When the Ti-V-Pt compound Ti₅VPt₂ [#115] is calculated with r²SCAN, the elastic stiffness constant C11 is 295 GPa, the elastic stiffness constant C12 is 110 GPa, the elastic stiffness constant C13 is 99.1 GPa, the elastic stiffness constant C33 is 262 GPa, the elastic stiffness constant C44 is 68.2 GPa and the elastic stiffness constant C66 is 70.7 GPa. When the Co-Al compound Co₅Al [#123] is calculated with GGA-PBEsol, the calculated density is 8.251 g/cm^3, the mean nearest-neighbour distance is 2.424 Å, the unit-cell edge length a is 2.574 Å, the c-axis lattice parameter is 9.768 Å and the average nearest-neighbor distance at the 12-coordinate Co site is 2.482 Å. When the rubidium lead tantalum sulfide RbPbTaS₄ [#11] is calculated with r2SCAN+rVV10, the Vzz at the Ta nucleus is -8.35 ×10²¹ V/m², the EFG asymmetry (Ta) is 0.54, the magnitude of the Ta quadrupole coupling constant is 640 MHz and the highest NQR transition frequency for Ta is 133 MHz. When D022 TaPd₃ (uniaxial [100] strain of +1.2%) is calculated with EAM (force field), the lowest zone-centre optic mode frequency (negative when imaginary) is 96.85 cm-1. We ran r²SCAN on the zirconium iron antimonide Zr₆FeSb₂ [#189] and found that its d ln M/d ln V is 2.32 and its hydrostatic bulk modulus is 111 GPa. When interstitial Ag in B-Ta2O5 [C2/c] is calculated with r2SCAN with HSE06 band edges (remark: further charges may be stable), the 0–0 transition energy for electron capture starting from charge state +2 is 3.30 eV, the lattice reorganization energy λ (e⁻ capture, initial q = +2) is 1.24 eV, the luminescence peak if a centre of charge +2 captures an electron radiatively is 2.06 eV and the photoluminescence linewidth at 300 K for recombination of a conduction-band electron with the defect in charge state +2 is 0.69 eV. When TlTaSi₃O₉ [#188] is calculated with r²SCAN, the first-neighbor distance r(Si–O) is 1.61 Å, the first-neighbor distance r(Ta–O) is 1.97 Å and the first-neighbor distance r(Tl–O) is 2.94 Å. When free carriers (electrons) in silver bismuth zinc oxide AgBiZnO₄ [#74] is calculated with HSE06+SOC, the 900 K Seebeck coefficient when doped to 1e+18 carriers per cubic centimeter is -188 μV/K, the 900 K Seebeck coefficient when doped to 1e+19 carriers per cubic centimeter is -184 μV/K and the 900 K Seebeck coefficient when doped to 1e+20 carriers per cubic centimeter is -117 μV/K. When the Pd-Al-Sn compound Pd₈Al₂Sn [#71] is calculated with r²SCAN, the volume is 15.4 Å^3/atom. When the niobium molybdenum gallium carbide NbMoGaC [#186] is calculated with r²SCAN, the free-carrier plasma energy without interband screening is 4.52 eV, the smallest principal Drude plasma energy ħω_p is 2.82 eV, the lowest-energy plasmon is 20.45 eV, the solar-weighted absorptance of an optically thick sample is 44 %, the daylight transmission at 10 nm thickness is 26 % and the energy width ΔE of the hyperbolic window is 0.00 eV. When Y5RuCu4 [P4/mmm] is calculated with GGA-PBEsol, the DOS near EF (about ±0.2 eV) is 0.633 states/eV per atom, the G_VRH is 40.56 GPa, the VRH-averaged elastic modulus E is 105.0 GPa, the elastic modulus C11 is 146.4 GPa, the elastic modulus C12 is 54.70 GPa and the elastic modulus C13 is 56.78 GPa. We ran HSE on the lanthanum tantalum tungsten oxide La₇Ta₃W₄O₃₀ [#2] and found that its calculated minimum direct energy gap is 4.95 eV, its calculated electronic band gap Eg with SOC included is 4.85 eV and its calculated SOC-corrected minimum direct gap is 4.87 eV. We ran HSE06+SOC on free carriers (electrons) in BaCdAsF [#129] and found that its 300 K Seebeck coefficient when doped to 1e+18 carriers per cubic centimeter is -359 μV/K, its 300 K Seebeck coefficient when doped to 1e+19 carriers per cubic centimeter is -175 μV/K and its 300 K Seebeck coefficient when doped to 1e+20 carriers per cubic centimeter is -56 μV/K. We ran r²SCAN on RbLiTeO₃·2H₂O [#1] and found that its hull distance is 6 meV atom⁻¹, its E_coh is 3.71 eV per atom, its calculated density is 3.16 g/cm^3 and its ΔEf with SOC is -1.362 eV per atom. When C₂PCl₉ [#166] is calculated with HSE, the calculated energy band gap is 4.70 eV. When Nb₄SbS₈ [#194] is calculated with HSE, the calculated energy band gap is 0.00 eV.